Calculated properties

compound  symmetry  method  d(log moment)/d(log volume)  bulk modulus [GPa]
Ti$_{2}$CoPt  P2/m, No. 10  r²SCAN  2.91  169
ordered HfCoIrIn$_{0.5}$Al$_{0.5}$  P$\bar{4}$m2, No. 115  r²SCAN  1.07  189
Sc$_{2}$ZnAl$_{3}$  R$\bar{3}$m, No. 166  r²SCAN  2.83  93.5
Y$_{5}$Si$_{2}$Sb  I4/mcm, No. 140  r²SCAN  -0.66  63.1
LaMnPN  P4/nmm, No. 129  r²SCAN  0.67  160
Cr$_{12}$P$_{7}$  P$\bar{6}$, No. 174  r²SCAN  2.13  99.1
Ta$_{4}$Co$_{2}$N  Fd$\bar{3}$m, No. 227  r²SCAN  1.08  261
CrFe$_{4}$Rh  F$\bar{4}$3m, No. 216  r²SCAN  0.70  162
Fe$_{2}$Co$_{4}$Ge$_{2}$C  I4/mmm, No. 139  r²SCAN  1.09  186
Ni7Pd  Fm-3m  r²SCAN  0.55  195
La$_{3}$YSb$_{2}$  Immm, No. 71  r²SCAN+rVV10  2.55  55.1
Ni$_{3}$Cu$_{2}$  R$\bar{3}$m, No. 166  r²SCAN  1.14  192